When HfRuAl2 intermetallic (I-4m2, #119) is calculated with PBEsol+DMFT, the largest lasting moment of a d shell in the paramagnet is 0.000 μB and the largest instantaneous moment of a d shell is 1.466 μB.